Simulation summary

We ran DFT (r2SCAN) on rhombohedral W2Mn3Si [R-3m] and found that its resistivity–mean free path product along the worst axis is 27.7 ×10⁻¹⁶ Ω m².

When orthorhombic Sr2NiRuIn4 [Amm2] is calculated with DFT (r2SCAN), the resistivity–mean free path product along the worst axis is 35.0 ×10⁻¹⁶ Ω m².

We ran DFT (r2SCAN) on tetragonal Mg2Rh5Si2As [P4/mbm] and found that its resistivity–mean free path product along the worst axis is 55.8 ×10⁻¹⁶ Ω m².

We ran DFT (r2SCAN) on monoclinic ScHf3Zr2N6 [C2/m] and found that its resistivity–mean free path product along the worst axis is 14.4 ×10⁻¹⁶ Ω m².

When tetragonal CrPd6Au [P4/mmm] is calculated with DFT (r2SCAN), the resistivity–mean free path product along the worst axis is 16.2 ×10⁻¹⁶ Ω m².

We ran DFT (r2SCAN) on rhombohedral ordered Zr0.75Ti0.25N [R-3m] and found that its resistivity–mean free path product along the worst axis is 8.73 ×10⁻¹⁶ Ω m².

When monoclinic Y4PdPt5 [C2/m] is calculated with DFT (r2SCAN), the resistivity–mean free path product along the worst axis is 23.5 ×10⁻¹⁶ Ω m².

We ran DFT (r2SCAN) on monoclinic Ni3S4 [C2/m] and found that its resistivity–mean free path product along the worst axis is 20.0 ×10⁻¹⁶ Ω m² and its spin polarization of the current is 53 %.

We ran DFT (r2SCAN) on orthorhombic Ti3Ir2Si3 [Cmcm] and found that its resistivity–mean free path product along the worst axis is 18.4 ×10⁻¹⁶ Ω m².

When Ni2Pd13 [P-1] is calculated with DFT (r2SCAN), the resistivity–mean free path product along the worst axis is 11.8 ×10⁻¹⁶ Ω m² and the spin polarization of the current is 46 %.

We ran DFT (r2SCAN) on orthorhombic ZrCr2CP [Cmcm] and found that its resistivity–mean free path product along the worst axis is 32.8 ×10⁻¹⁶ Ω m² and its spin polarization of the current is -24 %.

We ran DFT (r2SCAN) on orthorhombic CePdIn2 [Cmcm] and found that its resistivity–mean free path product along the worst axis is 21.5 ×10⁻¹⁶ Ω m² and its spin polarization of the current is -16 %.

We ran DFT (r2SCAN) on rhombohedral Li4Sc3USe8 [R-3m] and found that its resistivity–mean free path product along the worst axis is 562 ×10⁻¹⁶ Ω m² and its spin polarization of the current is 98 %.

We ran DFT (r2SCAN) on rhombohedral ordered CaGa0.5Al1.5 [R-3m] and found that its resistivity–mean free path product along the worst axis is 11.8 ×10⁻¹⁶ Ω m².

When orthorhombic Cu2RhF6 [Pnnm] is calculated with r2SCAN+U, the resistivity–mean free path product along the worst axis is 278 ×10⁻¹⁶ Ω m² and the spin polarization of the current is -100 %.

When tetragonal LaSnS [P4/nmm] is calculated with r2SCAN+rVV10, the resistivity–mean free path product along the worst axis is 93.0 ×10⁻¹⁶ Ω m².

When tetragonal MgZrPd6 [P4/mmm] is calculated with DFT (r2SCAN), the resistivity–mean free path product along the worst axis is 15.0 ×10⁻¹⁶ Ω m².

We ran DFT (r2SCAN) on FeNi3Pd4 [C2/m] and found that its resistivity–mean free path product along the worst axis is 10.4 ×10⁻¹⁶ Ω m² and its spin polarization of the current is 66 %.

When tetragonal Hf4RhAg [P4/mmm] is calculated with DFT (r2SCAN), the resistivity–mean free path product along the worst axis is 44.1 ×10⁻¹⁶ Ω m².

We ran DFT (r2SCAN) on GaAl2Ge [R3m] and found that its resistivity–mean free path product along the worst axis is 14.6 ×10⁻¹⁶ Ω m².

We ran DFT (r2SCAN) on LaOsGeSi [P21/m] and found that its resistivity–mean free path product along the worst axis is 31.5 ×10⁻¹⁶ Ω m².

We ran DFT (r2SCAN) on orthorhombic Y6RuIr5 [Immm] and found that its resistivity–mean free path product along the worst axis is 19.7 ×10⁻¹⁶ Ω m².

We ran DFT (r2SCAN) on tetragonal TaNb6W [P4/mmm] and found that its resistivity–mean free path product along the worst axis is 5.03 ×10⁻¹⁶ Ω m².

When DyZnGa [P63/mmc] is calculated with DFT (r2SCAN), the resistivity–mean free path product along the worst axis is 36.8 ×10⁻¹⁶ Ω m².